Calculations on monoclinic MoF₂Cl₂ (P2/c, no. 13) (under 4.5 GPa) with rVV10 yield a lowest optical phonon at the zone centre (negative if imaginary) of 82.97 cm⁻¹. Calculations on triclinic V₅Pt intermetallic (P1̄, no. 2) with HSE06 yield a theoretical band gap of 0.00 eV. With r2SCAN, we obtain for monoclinic KLiYF₅ (KLYF) (P2₁/c, no. 14) a static dielectric constant of 6.6. Calculations on RuRh3 (P4/mmm) with LDA yield a volume of 13.2 Å³ per atom. With r2SCAN+rVV10, we obtain for non-crystalline GeS (atomic ratio Ge:S = 42:58) (remark: a learned potential made the glass) a density of 3.242 g/cm³, a Young's modulus of 25.781 GPa, a mean coordination of 2.800, a mean bond length of 2.288 Å and a formation energy of -0.231 eV/atom. Calculations on HfCu2P2 (P-3m1) with r2SCAN yield a mean interband ε2 from 800 to 2500 nm of 20. Calculations on orthorhombic Co₃Zn₅ intermetallic (Cmmm, no. 65) with r2SCAN yield a states at the Fermi level per eV per atom of its element (Co 3d) of 0.37 and a states at the Fermi level per eV per atom of its element (Zn 3d) of 0.008. With HSE06, we obtain for fluorine at the oxygen position neighboring a zinc vacancy (F(O)–V(Zn)) in ZnO (zinc oxide) (remark: shallow levels aren't counted) a highest stable charge of 1 e and a lowest stable charge of -1 e. Calculations on rhombohedral lanthanum molybdenum oxide (La₃MoO₆) (R3̄, no. 148) with r2SCAN+U yield a bulk over shear modulus of 3.23, a longitudinal sound speed of 5.36 km/s, a transverse sound speed of 2.51 km/s, a mean sound speed of 2.82 km/s, a Debye temperature of 330 K and a minimum lattice thermal conductivity of 0.89 W/(m K). With r2SCAN, we obtain for perovskite LaTmO₃ a percent change of axes for 1 percent of volume (a) of 0.28, a percent change of axes for 1 percent of volume (b) of 0.43 and a percent change of axes for 1 percent of volume (c) of 0.29. With r2SCAN, we obtain for monoclinic yttrium tungsten nitride (YWN₃) (C2/c, no. 15) a bulk over shear modulus of 1.52, a longitudinal sound speed of 4.44 km/s, a transverse sound speed of 2.63 km/s, a mean sound speed of 2.91 km/s, a Debye temperature of 350 K and a minimum lattice thermal conductivity of 0.88 W/(m K). Calculations on triclinic barium silver manganese oxide (BaAg₂MnO₆) (P1, no. 1) with r2SCAN (remark: the magnetic order is undecided) yield a largest atomic moment of 1.10 μB, a magnetisation of 0.08 T, a size of the spin polarisation at Fermi level of 99 % and a lead of parallel spins over the best other order of 0.0 meV per magnetic atom. With HSE06 + SOC, we obtain for negative charge carriers (e⁻) in monoclinic Sn₅TeS₄ (C2/m, no. 12) a Seebeck coefficient at 300 K (doping 1e+18 per cm³) of -47 μV/K and a Seebeck coefficient at 300 K (doping 1e+20 per cm³) of -68 μV/K. Calculations on monoclinic yttrium gold germanide (Y₂AuGe) (P2₁/m, no. 11) with r2SCAN yield a unscreened plasma energy of free electrons of 3.14 eV, a least unscreened plasma energy over polarisations of 2.02 eV, a lowest plasmon of 13.69 eV, a sunlight absorbed by an opaque piece of 50 %, a daylight through a 10 nm film of 30 % and a width of hyperbolic range of 0.09 eV. Calculations on a neutral hydrogen vacancy (V(H)) (9-fold site) in γ-gadolinium trihydride (calculated in a cell of 24 atoms) with HISS yield a density of states within about 0.4 eV of the Fermi level of 0.024 states/eV per atom, a net spin moment of the cell of 43 μB and a largest spin moment on one atom of 6.952 μB. With RPA@PBEsol, we obtain for cubic zinc iridium germanide (ZnIr₂Ge) (Fm3̄m, no. 225) (remark: doubtful: it includes the strain energy of another functional's geometry) a formation energy of -0.18 eV per atom. With r2SCAN shifted to the HSE06 gap, we obtain for NbOF3 (P212121) a refractive index at long wavelengths of 1.79, an electronic permittivity of 3.21, a refractive index at 589 nm of 1.82, a birefringence at long wavelengths of 0.082, a birefringence at 589 nm of 0.096 and a Abbe number of 33. With LDA, we obtain for orthorhombic LuFeO₃ a formation energy of -2.71 eV per atom. Calculations on cubic strontium titanate (100) on a tetragonal bismuth oxyiodide (001) substrate with r2SCAN+rVV10 with HSE06 band edges yield a valence offset (film less substrate) of 0.569 eV and a conduction offset (film less substrate) of 1.89 eV. Calculations on Li2TlAsBr6 (R-3) (on the lattice of Li2TlSbBr6) with HSE06 yield a lowest optical phonon at the zone centre (negative if imaginary) of -32.56 cm⁻¹. Calculations on monoclinic yttrium orthosilicate (201̄) covered by tetragonal titanium diantimonide (101) with r2SCAN+rVV10 with HSE06 band edges (remark: this method failed a lab check: a barrier's change between two metals on one substrate) yield an electron barrier of 2.48 eV and a hole barrier of 4.08 eV. Calculations on orthorhombic scandium ruthenium silicide (Sc₆Ru₅Si) (Cmmm, no. 65) with r2SCAN yield a shear modulus of 61.9 GPa, a Young's modulus of 162 GPa, a Poisson ratio of 0.31, a density of 6.75 g/cm³, a hydrostatic bulk modulus of 144 GPa and a universal anisotropy index of 0.04. With r2SCAN, we obtain for tetragonal La₂AgAl₇ intermetallic (P4̄m2, no. 115) an electrons per atom (filled shells, La 5d) of 2.3, a band centre from the Fermi level (filled shells, La 5d) of -2.42 eV, an electrons per atom (filled shells, La 4f) of 0.2, a band centre from the Fermi level (filled shells, La 4f) of -1.68 eV, an electrons per atom (filled shells, Ag 4d) of 9.7 and a band centre from the Fermi level (filled shells, Ag 4d) of -5.76 eV. With r2SCAN+U, we obtain for tetragonal rubidium plutonium oxide (Rb₂Pu₂O₅) (P4/mmm, no. 123) a sizes of spin moments (with spin-orbit coupling, Pu) of 3.29 μB. Calculations on orthorhombic Ba₂Pd₂GaAl intermetallic (Ibam, no. 72) with r2SCAN+rVV10 yield a states at the Fermi level per eV per atom of its element (Ba 5d) of 0.78, a states at the Fermi level per eV per atom of its element (Pd 4d) of 0.23, a states at the Fermi level per eV per atom of its element (Ga 4s) of 0.074, a states at the Fermi level per eV per atom of its element (Ga 4p) of 0.59 and a states at the Fermi level per eV per atom of its element (Al 3p) of 0.53. Calculations on an interstitial magnesium atom (Mgᵢ) in non-crystalline Ga₂O₃ (averaged over sites) with HSE06 (remark: this method missed its lab check; a learned potential made the glass; only 2 of 6 sites gave a value) yield a vertical level above valence band (charge 0 to +1) of 1.57 eV and a vertical level below conduction band (charge 0 to +1) of 2.25 eV. With HSE06, we obtain for phosphorus at the tantalum position (P(Ta)) in non-crystalline Ta₂O₅ (averaged over sites) (remark: this method missed its lab check; a learned potential made the glass) a vertical level above valence band (charge -2 to -1) of 1.30 eV and a vertical level below conduction band (charge -2 to -1) of 3.59 eV. Calculations on Fm-3m Al(110) on Fm-3m Ba2MgWO6(110), fit 3 with r2SCAN+rVV10 (remark: this method failed a lab check: work of separation) yield a work of separation of 1.68 J/m². With r2SCAN, we obtain for ZnSc₂O₄ spinel an elongation of the equilibrium shape of 1, a flatness of the equilibrium shape of 1, a share of the equilibrium shape on its main form of face of 45 %, a mean surface energy of the equilibrium shape of 1.38 J/m², a formation energy of a 5 nm particle of -3.052 eV per atom and a sphericity of the equilibrium shape of 0.94. Calculations on orthorhombic Sc₂Pt₂In intermetallic (Immm, no. 71) with r2SCAN yield a resistivity times mean free path along worst axis of 44.5 ×10⁻¹⁶ Ω m². Calculations on the 99Ru Mössbauer spectrum of Ru2GaAl (P4/mmm) with r2SCAN yield an isomer shift against Ru metal (Ru) of -0.48 mm/s, a quadrupole coupling (Ru) of -0.13 mm/s, a field gradient Vzz (Ru) of -1.66 ×10²¹ V/m² and a field gradient's asymmetry (Ru) of 0.72. Calculations on orthorhombic strontium manganese antimonide (Sr₂MnSb₂) (Pnma, no. 62) with r2SCAN+rVV10 yield an energy above hull of 0.0 meV/atom, a cohesive energy of 3.61 eV/atom, a density of 4.93 g/cm³ and a formation energy with spin-orbit coupling of -1.018 eV/atom.